Computed values

Crystal & Symmetry & Method & Result \\
\hline
LiZn₂AlS₄ & Pmn2₁, no. 31 & DFT (r2SCAN) & cell volume (16 atoms) 314.4 Å³ \\
NaLaO₂ (sodium lanthanum oxide) & R-3m, no. 166 & DFT (PBE) & unit cell volume (hexagonal axes, Z = 3) 200.0 Å³ \\
Sc₄Pt₃Sn & Pmm2, no. 25 & DFT (r2SCAN) & volume of the unit cell 158.3 Å³; number of atoms in the cell 8 \\
RuCo & Pm-3m, no. 221 & vdW-DF-cx & unit cell volume (2 atoms) 24.28 Å³ \\
Cs₂SrCu₂Cl₆ & C2/m, no. 12 & r2SCAN+rVV10 & volume of the unit cell (22 atoms) 656.3 Å³; volume per atom 29.83 Å³ \\
Ge₄Se₃S & Pm, no. 6 & r2SCAN+D4 & unit-cell volume 186.3 Å³; number of formula units Z 1 \\
Ga₂Al₂NAs₂P & Pm, no. 6 & DFT (PBE) & volume of the unit cell (Z = 1) 156.8 Å³; volume per atom 19.60 Å³ \\
bcc palladium & - & GFN1-xTB (tight binding) & conventional cell volume 31.57 Å³; number of atoms in the cell 2; volume per atom 15.78 Å³ \\
TlIn₄I₄Br & Immm, no. 71 & DFT (PBEsol) & cell volume V (Z = 2) 770.4 Å³; volume per atom 38.52 Å³ \\
Rb2CuScBr6 & Fm-3m & r2SCAN+rVV10 & conventional cell volume (40 atoms) 1171 Å³ \\
In₂CrO₃ & P2₁/c, no. 14 & r2SCAN+U & conventional cell volume (48 atoms) 738.2 Å³; volume per atom 15.38 Å³ \\
BaMn2BiAs & I4mm & DFT (r2SCAN) & cell volume V (Z = 2) 264.8 Å³ \\
InAlO3 & R32 & DFT (r2SCAN) & unit cell volume (hexagonal axes, 30 atoms) 316.2 Å³ \\
AgRhS2 & P3m1 & DFT (r2SCAN) & unit cell volume 72.52 Å³; number of formula units Z 1 \\
BiMg2VO6 & Pnma & revPBE & conventional cell volume (Z = 4) 567.2 Å³ \\
BaAuPb & P-6m2, no. 187 & DFT-LDA & unit cell volume (3 atoms) 86.76 Å³ \\